According to DFT-r2SCAN, monoclinic Zn₃Pt₂Ba (space group C2/m) has a states at the Fermi level per eV per atom of its element (Ba 5d) of 0.51, a states at the Fermi level per eV per atom of its element (Pt 5d) of 0.20 and a states at the Fermi level per eV per atom of its element (Zn 3d) of 0.007.

At the DFT-r2SCAN level, NiNb4S8 (space group P63/mmc) shows a states at the Fermi level per eV per atom of its element (Ni 3d) of 0.27, a states at the Fermi level per eV per atom of its element (Nb 4d) of 0.68 and a states at the Fermi level per eV per atom of its element (S 3p) of 0.11.

At the r2SCAN+rVV10 level, La6RhP2S3 (space group C2/m) shows a states at the Fermi level per eV per atom of its element (La 5d) of 0.65, a states at the Fermi level per eV per atom of its element (La 4f) of 0.068, a states at the Fermi level per eV per atom of its element (Rh 4d) of 0.19, a states at the Fermi level per eV per atom of its element (P 3p) of 0.065 and a states at the Fermi level per eV per atom of its element (S 3p) of 0.039.

At the DFT-r2SCAN level, YRhSb2 (space group P4/nmm) shows a states at the Fermi level per eV per atom of its element (Y 4d) of 0.52, a states at the Fermi level per eV per atom of its element (Rh 4d) of 0.79, a states at the Fermi level per eV per atom of its element (Sb 5s) of 0.035 and a states at the Fermi level per eV per atom of its element (Sb 5p) of 0.33.

According to DFT-r2SCAN, tetragonal InTiSc₂C (space group P4/mmm) has a states at the Fermi level per eV per atom of its element (Sc 3d) of 0.41, a states at the Fermi level per eV per atom of its element (Ti 3d) of 1.14, a states at the Fermi level per eV per atom of its element (In 5s) of 0.002, a states at the Fermi level per eV per atom of its element (In 5p) of 0.019 and a states at the Fermi level per eV per atom of its element (C 2p) of 0.042.

According to DFT-r2SCAN, rhombohedral In₄Mg₂CaSr (space group R3̄m) has a states at the Fermi level per eV per atom of its element (Sr 4d) of 0.46, a states at the Fermi level per eV per atom of its element (Ca 3d) of 0.39, a states at the Fermi level per eV per atom of its element (In 5s) of 0.049 and a states at the Fermi level per eV per atom of its element (In 5p) of 0.34.

At the DFT-r2SCAN level, orthorhombic Y₃LaP₄ (space group Cmmm) shows a states at the Fermi level per eV per atom of its element (La 5d) of 0.065, a states at the Fermi level per eV per atom of its element (La 4f) of 0.018, a states at the Fermi level per eV per atom of its element (Y 4d) of 0.056 and a states at the Fermi level per eV per atom of its element (P 3p) of 0.062.

At the DFT-r2SCAN level, cubic Bi₂Pt₃Se₂ (space group I2₁3) shows a states at the Fermi level per eV per atom of its element (Pt 5d) of 0.14, a states at the Fermi level per eV per atom of its element (Bi 6s) of 0.024, a states at the Fermi level per eV per atom of its element (Bi 6p) of 0.37 and a states at the Fermi level per eV per atom of its element (Se 4p) of 0.094.

At the DFT-r2SCAN level, tetragonal Al₅RhRu₄ (space group P4/mmm) shows a states at the Fermi level per eV per atom of its element (Ru 4d) of 1.27, a states at the Fermi level per eV per atom of its element (Rh 4d) of 0.33 and a states at the Fermi level per eV per atom of its element (Al 3p) of 0.15.

At the r2SCAN+rVV10 level, trigonal SnTiS₂ (space group P3m1) shows a states at the Fermi level per eV per atom of its element (Ti 3d) of 1.43, a states at the Fermi level per eV per atom of its element (Sn 5s) of 0.076, a states at the Fermi level per eV per atom of its element (Sn 5p) of 0.48 and a states at the Fermi level per eV per atom of its element (S 3p) of 0.12.

According to DFT-r2SCAN, orthorhombic RhYGe (space group Cmcm) has a states at the Fermi level per eV per atom of its element (Y 4d) of 0.54, a states at the Fermi level per eV per atom of its element (Rh 4d) of 0.25, a states at the Fermi level per eV per atom of its element (Ge 4s) of 0.021 and a states at the Fermi level per eV per atom of its element (Ge 4p) of 0.19.

At the DFT-r2SCAN level, cubic Ti₄Sb₃ (space group I4̄3d) shows a states at the Fermi level per eV per atom of its element (Ti 3d) of 1.33, a states at the Fermi level per eV per atom of its element (Sb 5s) of 0.013 and a states at the Fermi level per eV per atom of its element (Sb 5p) of 0.15.